Q: What does DFT-r2SCAN give for CdIn$_{2}$Te$_{2}$Se$_{2}$ (C2, #5)?
A: The volume of the conventional unit cell (14 atoms) is 461.9 Å³.

Q: What does DFT-r2SCAN give for Hf6FeAl2 (P-62m)?
A: The volume of the conventional unit cell is 175.3 Å³ and the number of atoms in the cell is 9.

Task: estimate the DFT (LDA) result for ZrI4 (P-43m).
Answer: volume of the conventional unit cell (Z = 1) 216.0 Å³

Task: estimate the DFT-r2SCAN result for MgPdCu$_{2}$ (P4/mmm, #123).
Answer: volume of the conventional unit cell 54.16 Å³, number of atoms in the cell 4 and volume per atom 13.54 Å³

Task: estimate the DFT-r2SCAN result for Sc3AuIn2 (P4/mmm).
Answer: volume of the conventional unit cell 128.7 Å³ and number of formula units Z 1

Task: estimate the DFT-r2SCAN result for KBaInWO6 (F-43m).
Answer: volume of the conventional unit cell 545.6 Å³ and number of atoms in the cell 40

Q: What does DFT-r2SCAN give for Pr2Co15Al2 (R-3m)?
A: The volume of the conventional unit cell (hexagonal axes) is 757.5 Å³, the number of formula units Z is 3 and the volume per atom is 13.29 Å³.

Task: estimate the DFT-r2SCAN result for Tm$_{2}$Ir$_{3}$Al (R$\bar{3}$m, #166).
Answer: volume of the conventional unit cell (hexagonal axes) 311.8 Å³ and number of formula units Z 3

Q: What does r²SCAN+D3(BJ) give for SiS2 (Pa-3)?
A: The volume of the conventional unit cell (Z = 4) is 184.6 Å³.

Task: estimate the vdW-DF-cx result for ZnSnO$_{2}$ (P4mm, #99).
Answer: volume of the conventional unit cell (4 atoms) 65.66 Å³

Task: estimate the DFT-r2SCAN result for Eu$_{3}$Lu$_{3}$O$_{2}$N$_{4}$ (P4/mmm, #123).
Answer: volume of the conventional unit cell 175.8 Å³, number of atoms in the cell 12 and volume per atom 14.65 Å³

Task: estimate the DFT-r2SCAN result for Cd$_{2}$Zn$_{5}$Te$_{7}$ (R3m, #160).
Answer: volume of the conventional unit cell (hexagonal axes, Z = 3) 1276 Å³ and volume per atom 30.39 Å³

Q: What does PET-OMat-S (machine-learned potential) give for Au2Cu (P-62m)?
A: The volume of the conventional unit cell (Z = 3) is 144.0 Å³.

Q: What does r²SCAN+rVV10 give for MnRh$_{4}$In$_{3}$ (P4/mmm, #123)?
A: The volume of the conventional unit cell (8 atoms) is 125.8 Å³.

Task: estimate the DFT-r2SCAN result for SrPbGe2O6 (P4/mmm).
Answer: volume of the conventional unit cell (10 atoms) 112.0 Å³

Q: What does DFT-PBE give for fluorite-type PtGa$_{2}$ (Fm$\bar{3}$m, #225)?
A: The volume of the conventional unit cell is 217.6 Å³ and the number of formula units Z is 4.

Q: What does DFT-r2SCAN give for SrCa$_{3}$Rh (Pm$\bar{3}$m, #221)?
A: The volume of the conventional unit cell (Z = 1) is 180.6 Å³.

Q: What does DFT (LDA) give for GeC (P42/mnm)?
A: The volume of the conventional unit cell is 98.46 Å³ and the number of formula units Z is 4.

Q: What does BEEF-vdW give for TiW (Fd$\bar{3}$m, #227)?
A: The volume of the conventional unit cell (16 atoms) is 259.5 Å³.

Q: What does DFT-r2SCAN give for HgCd$_{3}$ (R$\bar{3}$m, #166)?
A: The volume of the conventional unit cell (hexagonal axes) is 272.8 Å³ and the number of formula units Z is 3.

Q: What does WC give for MgZr$_{3}$C (Pm$\bar{3}$m, #221)?
A: The volume of the conventional unit cell is 95.28 Å³, the number of atoms in the cell is 5 and the volume per atom is 19.06 Å³.

Q: What does DFT-HSE06 give for AuZnIn$_{2}$ (P6$_{3}$/mmc, #194)?
A: The volume of the conventional unit cell (Z = 2) is 178.7 Å³.

Task: estimate the r²SCAN+U result for Ta$_{3}$V$_{5}$O$_{15}$ (P$\bar{1}$, #2).
Answer: volume of the conventional unit cell 506.9 Å³ and number of atoms in the cell 46

Task: estimate the DFT-PBEsol result for sodium fluorotitanate (Na$_{2}$TiF$_{6}$) (P$\bar{3}$1m, #162).
Answer: volume of the conventional unit cell (Z = 1) 116.6 Å³

Q: What does r²SCAN+U give for Sr$_{3}$Ca$_{5}$Mn$_{8}$O$_{23}$ (Pm, #6)?
A: The volume of the conventional unit cell (Z = 1) is 432.1 Å³.

Task: estimate the PET-MAD-S 1.6 (machine-learned potential) result for Ba3GeAlSn2 (Imm2).
Answer: volume of the conventional unit cell 490.3 Å³, number of atoms in the cell 14 and volume per atom 35.02 Å³

Task: estimate the DFT-r2SCAN result for KVS$_{2}$O$_{8}$ (C2/m, #12).
Answer: volume of the conventional unit cell 329.5 Å³ and number of atoms in the cell 24

Q: What does DFT (LDA) give for Ga$_{2}$BP$_{3}$ (P3m1, #156)?
A: The volume of the conventional unit cell (6 atoms) is 100.5 Å³.

Q: What does r²SCAN+U+rVV10 give for K3TlMn2Br8 (P-3m1)?
A: The volume of the conventional unit cell (Z = 1) is 516.3 Å³ and the volume per atom is 36.88 Å³.

Q: What does AM05 give for TiCo$_{2}$Ni (P4/mmm, #123)?
A: The volume of the conventional unit cell (Z = 1) is 44.01 Å³ and the volume per atom is 11.00 Å³.

Task: estimate the DFT-r2SCAN result for Mo$_{2}$GaC (R3m, #160).
Answer: volume of the conventional unit cell (hexagonal axes) 157.6 Å³, number of formula units Z 3 and volume per atom 13.13 Å³

Q: What does DFT-r2SCAN give for Mn$_{3}$Te$_{4}$ (Fd$\bar{3}$m, #227)?
A: The volume of the conventional unit cell (Z = 8) is 1589 Å³.